First-principles data

DFT-HSE06 run on TbWN3 (space group P2_1/m, No. 11) (remark: 4f levels left out) finished: theoretical least direct gap = 2.83 eV, theoretical band gap with spin-orbit coupling = 2.75 eV, theoretical least direct gap with spin-orbit coupling = 2.81 eV
DFT-r2SCAN run on WS2 (space group P6_3/mmc, No. 194), interstitial Mn diffusion, bulk 2H, net charge 0, unpaired electrons: 3 (remark: In r2SCAN, at the highest saddle, 1.0 electrons are in levels that lie above the host's conduction edge or under 0.15 eV below it, so they may be the host's, and the defect may not hold this charge there) finished: migration barrier (within the (0 0 1) plane) = 0.45 eV
r²SCAN+U run on MnInVF6 (space group C2, No. 5) finished: energy above hull = 53 meV/atom, density = 3.66 g/cm³
HSE06+D3 run on Te2As2S (space group R-3m, No. 166), two-dimensional crystal, 3 layers finished: cleavage energy = 0.27 J/m²
r²SCAN+rVV10 with HSE06 band edges run on hexagonal ZnO(10-10) on top of tetragonal Na2HgO2(001) finished: valence offset (film less substrate) = 0.162 eV, conduction offset (film less substrate) = -0.107 eV
DFT-r2SCAN run on BaCoZnGa2 (space group P4/mmm, No. 123) finished: log moment slope with log volume = 2.23, hydrostatic bulk modulus = 67.6 GPa
HSE06+D3 run on Ag2TaXeF11 (space group C2/c, No. 15) finished: theoretical least direct gap = 2.09 eV, density = 4.99 g/cm³
DFT-r2SCAN run on Nb2Te (space group C2/m) finished: width of the hyperbolic range of photon energy = 0.00 eV, chroma C* = 3, lightness L* = 78, redness a* = 0.00, yellowness b* = 3, least plasma energy over polarisations = 1.26 eV
r²SCAN+D3(BJ)-ATM run on C6H2B2F2Se4 (space group P-1, No. 2) (remark: without LO-TO splitting) finished: top optical phonon = 3164 cm⁻¹
r²SCAN+rVV10 run on HgCd4Te5 (space group Cm), on the lattice of HgZn4Te5 finished: hole mass (harmonic mean over directions) = 0.185 m_e
DFT (LDA) run on AsGaO2S (space group P4mm, No. 99) finished: lowest optical phonon at the zone centre (negative if imaginary) = -166.7 cm⁻¹
DFT-r2SCAN run on Cu2AlBSe4 (space group I-4, No. 82) finished: Frohlich mass (hole) = 0.74 m_e, Frohlich mass (electron) = 0.16 m_e
r²SCAN with spin–orbit coupling run on Cu2WSe4 (space group P-42m, No. 111) finished: valence split off energy = 0.10 eV, valence spin splitting = 14 meV, valence spin splitting coefficient α = 0.22 eV Å, conduction spin splitting = 34 meV, conduction spin splitting coefficient α = 0.43 eV Å
r²SCAN+rVV10 run on WMo2Sb4AsTe2 (space group I4/mmm, No. 139) finished: bulk modulus = 127 GPa
DFT-r2SCAN run on RbMgInBr6 (space group P312) finished: density = 3.631 g/cm³, mean distance to the nearest neighbour = 2.769 Å, lattice constant a = 6.933 Å, lattice constant c = 7.734 Å, mean distance from the Mg site to its 6 nearest neighbours = 2.683 Å
DFT-HSE06 run on ZnBeTe2 (space group P3m1) finished: theoretical least direct gap = 2.79 eV, theoretical band gap with spin-orbit coupling = 2.21 eV, theoretical least direct gap with spin-orbit coupling = 2.47 eV
DFT-HSE06 run on KLiCu2Br4 (space group I222, No. 23) finished: lattice constant a = 6.824 Å, lattice constant b = 8.049 Å, lattice constant c = 8.582 Å, density = 3.472 g/cm³, mean distance to the nearest neighbour = 2.472 Å, shortest distance between two atoms = 2.283 Å
DFT-r2SCAN run on Mn3Fe9C4 (space group P1, No. 1) finished: nearest neighbours (Fe–C) = 1.98 Å, nearest neighbours (Mn–C) = 2.03 Å
DFT-r2SCAN run on BaLaF6 (space group P-1, No. 2) finished: elastic constant (C45) = 5.1 GPa, elastic constant (C46) = 2.5 GPa, elastic constant (C56) = 0.1 GPa
DFT-r2SCAN run on Hf2InP (space group R-3m, No. 166) finished: states at the Fermi level = 0.31 per eV per atom
DFT-r2SCAN run on Co2Cu2Al (space group I4/mmm, No. 139) (remark: doubtful: it relaxed to a cell whose proportions differ from the given one's by over 8%) finished: elastic constant C13 = 151.4 GPa, elastic constant C33 = 160.7 GPa, elastic constant C44 = 139.2 GPa, largest spin moment on one atom = 1.597 μB, Poisson's ratio (Hill average) = 0.330, longitudinal speed of sound in a polycrystal = 5.589 km/s
DFT-HSE06 run on alpha-quartz SiO2 (space group P3221), Mg on Si's site next to S on O's site (remark: Mg_Si–S_O(+1) may not be converged) finished: metastable transition level above valence band (+2/+1) = 2.61 eV, metastable transition level below conduction band (+2/+1) = 5.17 eV, metastable transition level above valence band (+1/0) = 2.61 eV, metastable transition level below conduction band (+1/0) = 5.17 eV
OFR2 run on ScNbPd14 (space group P4/mmm, No. 123), neutral Pd-site vacancy (site 4 of 5), 32-atom cell, from the pure elements (remark: doubtful: it includes the strain energy of another functional's geometry) finished: defect formation energy = 1.67 eV
DFT-r2SCAN run on BAs(001)/TaMoN interface finished: interface energy = 0.09 J/m²